PBEsol run on monoclinic Ba2Y2O5 in P21/c, with the lattice vectors of Ba2Bi2O5 (remark: doubtful: a control may not isolate what it is meant to, or may not be quite as described) finished: median photon energy hν for optical transitions = 7.377 eV
HSE06 run on rhombohedral Sr3ErRhO6 in R-3c (remark: 4f levels left out) finished: computed E_g (direct) = 4.19 eV
r²SCAN run on rhombohedral Ni3AuSb8 in R-3 (remark: metallic, and in good metals electrons carry most of the heat) finished: ratio of bulk modulus to shear modulus = 1.83, longitudinal sound velocity = 4.32 km s⁻¹, shear-wave speed c_s = 2.43 km s⁻¹, average sound velocity = 2.70 km s⁻¹, Debye temp. = 289 K, glass limit of κ_lat = 0.66 W/m·K
r²SCAN run on tetragonal MoPt12Cu3 in P4/mmm finished: Pt–Cu nearest-neighbor distance = 2.71 Å, d_NN(Pt–Pt) = 2.73 Å, Mo–Pt nearest-neighbor distance = 2.75 Å
r²SCAN run on rhombohedral Th3N4 in R-3m finished: shear modulus = 51.7 GPa, modulus of elasticity = 140 GPa, Poisson's ratio (μ) = 0.35, density = 10.5 g/cm^3, bulk modulus B = 146 GPa, A_U = 3.5; vs measured: density = 10.5 g/cm³ (α)
HSE06 run on Na2CuCoF6 in P21/c finished: heat of formation = -2.47 eV per atom
r²SCAN run on tetragonal Tl2CaP4O12 in I-4 finished: effective mass of electrons in the (001) plane = 2.5 mₑ, m_e* along c = 0.69 mₑ
PET-MAD-S 1.6 (machine-learned potential) run on orthorhombic Ti2VSi3(010) surface in Amm2, 5.6 Å slab finished: γ_surf = 2.32 J m-2
HSE06 run on monoclinic Ba(VO)2(HSeO3)2(SeO3)2 in P21/c finished: computed E_g (direct) = 3.76 eV
r²SCAN run on monoclinic Sc4SnO(10-1) surface in C2/c finished: γ_surf = 1.22 J m-2
r²SCAN run on orthorhombic AgCd2GaS4 in Pmn21 finished: heat of formation = -0.72 eV per atom
r²SCAN run on monoclinic La2Ru2Ga in C2/c finished: heat of formation = -0.44 eV per atom
r²SCAN run on hexagonal Ba3Ta6Si4O26 in P-62m (remark: signs depend on the cell's orientation) finished: bare electronic contribution to r11 = -0.24 pm/V
r²SCAN run on monoclinic Ag2NiCr2S6 in C2/m finished: shear modulus = 17.6 GPa, modulus of elasticity = 47.2 GPa, Poisson's ratio (μ) = 0.34, density = 4.41 g/cm^3, bulk modulus B = 34.2 GPa, A_U = 22
r²SCAN run on monoclinic FeC6N6H8O2 in C2/m finished: computed maximum gap around the Fermi energy = 1.468 eV, computed HOMO-LUMO energy gap ΔE_HL = 0.842 eV
r²SCAN run on ZrSi3C2Ge2 in Cm, at 1.5 GPa finished: density = 4.844 g/cm^3, average nearest-neighbor distance ⟨d_NN⟩ = 2.069 Å, mean first-shell distance at the Zr site = 2.465 Å
r²SCAN run on hexagonal Sc5Sn3P in P63/mcm finished: magnetic moment = 0.00 μB/atom
r²SCAN+rVV10 run on tetragonal Pb(AsF6)2 in P-4m2 finished: depth of the monolayer conduction band minimum below the vacuum level = 4.20 eV, geometric thickness of one layer (without vdW radii) = 7.43 Å, strain ε of the layer when freed from the bulk = -0.5 %, interlayer distance in the bulk crystal = 7.56 Å, shortest distance between atoms in adjacent layers = 2.91 Å
r²SCAN run on monoclinic Hf2Ru3Si4 in C2/c finished: bandgap calculated with spin–orbit coupling (SOC) = 0.00 eV
r²SCAN+rVV10 run on amorphous 19In2O3–35.7ZnO–27.4ZrO2–17.9HfO2 (mol%) (remark: a learned potential made the glass; this method failed its lab check; its conductivities tend to be low) finished: thermal conductivity (Allen-Feldman, 300 K) = 0.852 W/m·K, thermal diffusivity (300 K) = 0.328 mm²/s
HSE06 run on rhombohedral RbNaBr2 in R-3m finished: cell volume per atom = 34.0 Å³ per atom
PBEsol+DMFT at 600 K with a fixed double counting, paramagnetic run on monoclinic Fe5Ge2 in C2/m finished: band gap of the paramagnetic state from DMFT = 0.0 eV, largest instantaneous local magnetic moment along one axis from DMFT = 2.30 μB, largest dynamically screened local magnetic moment along a single axis in the paramagnetic phase (DMFT) = 1.74 μB
r²SCAN run on monoclinic Pu(OH)2Br in P21/m finished: O–H nearest-neighbor distance = 0.97 Å, Pu–O nearest-neighbor distance = 2.40 Å, H–Br nearest-neighbor distance = 2.64 Å
r²SCAN+rVV10 run on WMoTeSe3 in P-6m2, at 600 K finished: lattice thermal conductivity = 14 W/m·K, lattice contribution to thermal conductivity in the isotopically pure limit = 14 W/m·K, κ_L at 100 nm grain size = 8.3 W/m·K, lattice heat diffusivity = 7.4 mm²/s, isochoric heat capacity per unit volume = 1.86 MJ/(m³ K), anharmonic phonon linewidth as a percentage of phonon frequency (weighted by heat capacity) = 0.68
PBEsol run on monoclinic Cd2HgO3 in C2/m finished: heat of formation = -0.79 eV per atom
HSE06 run on orthorhombic CsGdMnSe3 in Cmcm finished: high-frequency dielectric constant = 4.92, index of refraction = 2.22, double refraction = 0.320, below-bandgap Fresnel reflectance = 0.143, high-frequency polarizability α_∞ = 24.9 Å³ per formula unit
r²SCAN run on orthorhombic Hf6NbRh5 in Immm finished: density of states at the Fermi energy including spin-orbit interaction = 0.65 per eV per atom, binding energy per atom relative to free atoms (SOC included) = 6.50 eV per atom
r²SCAN+rVV10 run on monoclinic K2Na2US4 in C2/m finished: magnetic moment = 0.00 μB/atom
r²SCAN+rVV10 and r²SCAN run on tetragonal AgIn5Se4S4 in P-42m finished: single-crystal elastic constant C11 = 50.3 GPa, single-crystal elastic constant C12 = 35.6 GPa, single-crystal elastic constant C13 = 26.0 GPa, single-crystal elastic constant C33 = 39.9 GPa, single-crystal elastic constant C44 = 18.4 GPa, single-crystal elastic constant C66 = 28.7 GPa
r²SCAN run on orthorhombic CaMg4Rh in Pmma finished: ⟨V_Bader⟩(Ca) = 17.3 Å3, ⟨V_Bader⟩(Mg) = 15.9 Å3, ⟨V_Bader⟩(Rh) = 57.2 Å3
r²SCAN+rVV10 run on C12H11Br2CuN3 in P21 finished: rate of change of the band gap with pressure = -77.6 meV/GPa, computed volume deformation potential of the band gap a_V = 0.90 eV, computed slope of the minimum direct gap vs. ln(V/V_0) = 0.81 eV, bulk modulus B = 11.6 GPa
r²SCAN run on B2 YZn finished: imaginary part of the interband dielectric function at 0.5 eV = 8.1, imaginary part of the interband dielectric function at 0.75 eV = 7.7, imaginary part of the interband dielectric function at 1 eV = 11, imaginary part of the interband dielectric function at 1.25 eV = 17, imaginary part of the interband dielectric function at 1.5 eV = 19, imaginary part of the interband dielectric function at 2 eV = 18